ordered Hf0.75Zr0.25O2 (space group I-42m, no. 121)
functional: r2SCAN meta-GGA
isochoric molar heat capacity at 50 K: 10.5 J/(mol K)
isochoric molar heat capacity at 100 K: 24.6 J/(mol K)
isochoric molar heat capacity at 200 K: 45.0 J/(mol K)
isochoric molar heat capacity at 298 K: 56.7 J/(mol K)
isochoric molar heat capacity at 600 K: 69.0 J/(mol K)
isochoric molar heat capacity at 1000 K: 72.6 J/(mol K)

Sr2Ni3P3 (space group Immm, no. 71)
functional: r2SCAN meta-GGA
energy above the convex hull: 93 meV per atom
energy of cohesion: 4.30 eV per atom
DOS at the Fermi level: 0.45 per eV per atom
γ_band: 8.40 mJ/(mol K²)
volumetric mass density: 5.45 g/cm3

GaSe2 (space group P-1, no. 2)
functional: r²SCAN+rVV10
entropy of lattice vibrations at 50 K: 19.2 J/(mol K)
entropy of lattice vibrations at 100 K: 46.2 J/(mol K)
entropy of lattice vibrations at 200 K: 87.3 J/(mol K)
entropy of lattice vibrations at 298 K: 114.6 J/(mol K)
entropy of lattice vibrations at 600 K: 165.3 J/(mol K)
entropy of lattice vibrations at 1000 K: 203.1 J/(mol K)

Mg5ZrAu4 (space group P4/mmm, no. 123)
functional: r2SCAN meta-GGA
energy above the convex hull: 93 meV per atom
energy of cohesion: 3.27 eV per atom
DOS at the Fermi level: 0.40 per eV per atom
γ_band: 9.4 mJ/(mol K²)
volumetric mass density: 8.97 g/cm3
formation enthalpy with spin-orbit coupling: -0.479 eV per atom

Sr3Zn2Bi4 (space group C2/m, no. 12)
functional: r²SCAN+rVV10, harmonic, at constant volume
harmonic phonon specific heat Cph at 298 K using the r2SCAN functional: 220.5 J/(mol K)

Sc6Rh5Pt (space group Cmmm)
functional: r2SCAN meta-GGA
energy above the convex hull: 8 meV per atom
energy of cohesion: 5.86 eV per atom
DOS at the Fermi level: 0.43 per eV per atom
γ_band: 12.2 mJ/(mol K²)
volumetric mass density: 8.10 g/cm3
formation enthalpy with spin-orbit coupling: -1.101 eV per atom

C8H9F8N4NiSb (space group P4/nmm)
functional: r²SCAN+rVV10
entropy of lattice vibrations at 50 K: 56 J/(mol K)
entropy of lattice vibrations at 100 K: 146 J/(mol K)
entropy of lattice vibrations at 200 K: 310 J/(mol K)
entropy of lattice vibrations at 298 K: 443 J/(mol K)
entropy of lattice vibrations at 600 K: 766 J/(mol K)
entropy of lattice vibrations at 1000 K: 1073 J/(mol K)

BaSr2SiO (space group P4/mmm, no. 123)
functional: r²SCAN+rVV10
energy above the convex hull: 62 meV per atom
energy of cohesion: 4.21 eV per atom
DOS at the Fermi level: 0.014 per eV per atom
γ_band: 0.15 mJ/(mol K²)
volumetric mass density: 4.38 g/cm3

CsPtUSe3 (space group Cmcm, no. 63)
functional: r²SCAN+rVV10
energy above the convex hull: 28 meV per atom
energy of cohesion: 4.75 eV per atom
DOS at the Fermi level: 0.41 per eV per atom
γ_band: 5.88 mJ/(mol K²)
volumetric mass density: 7.88 g/cm3
formation enthalpy with spin-orbit coupling: -1.248 eV per atom

Mn3Co20B6 (space group Fm-3m, no. 225)
functional: r2SCAN meta-GGA
isochoric molar heat capacity at 50 K: 84 J/(mol K)
isochoric molar heat capacity at 100 K: 296 J/(mol K)
isochoric molar heat capacity at 200 K: 525 J/(mol K)
isochoric molar heat capacity at 298 K: 615 J/(mol K)
isochoric molar heat capacity at 600 K: 693 J/(mol K)
isochoric molar heat capacity at 1000 K: 710 J/(mol K)

Au (space group R-3m, no. 166)
functional: GGA-PBEsol
lowest optical-branch frequency at the BZ center (negative for an imaginary mode): 35.42 cm-1
orientation-averaged linear thermal expansion coefficient αL(300 K): 14.72 ppm/K
heat-capacity-weighted average of the mode Grüneisen parameters at 300 K: 3.180
heat capacity at 300 K under constant pressure: 25.78 J/(mol K)
entropy at 298.15 K: 48.10 J/(mol K)
experiment: Au (Fm-3m): Grüneisen parameter = 2.91 (high-temperature harmonic limit, corrected to fixed volume, thermal expansion and bulk modulus); Au (fcc, Fm-3m): linear thermal expansion coefficient = 14.4 10⁻⁶/K (293 to 373 K), heat capacity = 25.6 J/(mol K), standard entropy = 11.32 cal/(mol K)

YbNi2B2C (space group I4/mmm, no. 139)
functional: r2SCAN meta-GGA
energy above the convex hull: 0.0 meV per atom
energy of cohesion: 5.73 eV per atom
DOS at the Fermi level: 0.45 per eV per atom
γ_band: 6.42 mJ/(mol K²)
volumetric mass density: 8.50 g/cm3
formation enthalpy with spin-orbit coupling: -0.522 eV per atom
experiment: Sommerfeld coefficient = 199.8 mJ/(mol K²) (approximate, heavy fermion, before low-temperature upturn, heat capacity)

NiTiS2 (space group Pnma, no. 62)
functional: r2SCAN meta-GGA
energy above the convex hull: 0.0 meV per atom
energy of cohesion: 5.00 eV per atom
DOS at the Fermi level: 0.04 per eV per atom
γ_band: 0.36 mJ/(mol K²)
volumetric mass density: 4.64 g/cm3

Ti2P (space group Pnma, no. 62)
functional: r2SCAN meta-GGA
energy above the convex hull: 0.0 meV per atom
energy of cohesion: 5.42 eV per atom
DOS at the Fermi level: 0.80 per eV per atom
γ_band: 5.64 mJ/(mol K²)
volumetric mass density: 4.77 g/cm3
experiment: Ti2P (phase not stated): density = 4.67 g/cm³ (X-ray)

Ca3Sb2 (space group P-3m1, no. 164)
functional: r²SCAN+rVV10
entropy of lattice vibrations at 50 K: 29.0 J/(mol K)
entropy of lattice vibrations at 100 K: 79.0 J/(mol K)
entropy of lattice vibrations at 200 K: 151.5 J/(mol K)
entropy of lattice vibrations at 298 K: 198.5 J/(mol K)
entropy of lattice vibrations at 600 K: 284.0 J/(mol K)
entropy of lattice vibrations at 1000 K: 347.5 J/(mol K)
experiment: Ca3Sb2 (phase not stated): standard entropy = 157.4 J/(mol K) (298 K)

AgPdO2 (space group Pmmm, no. 47)
functional: r2SCAN meta-GGA
energy above the convex hull: 38 meV per atom
energy of cohesion: 3.56 eV per atom
DOS at the Fermi level: 0.38 per eV per atom
γ_band: 3.56 mJ/(mol K²)
volumetric mass density: 7.50 g/cm3